First-principles data

crystal, symmetry, case, theory, peak dimensionless figure of merit for electron carriers at 300 K with the calculated phonon thermal conductivity κ_ph
KTl₃Te₂SeS, #4, "temperature: 300, bands: hse06, carriers: electrons, doping: 19", "derived from AMSET without the carriers' screening of phonons (r2SCAN's bands fitted to HSE06's, with spin-orbit coupling), and from the phonons' Boltzmann equation (r2SCAN+rVV10)", 0.38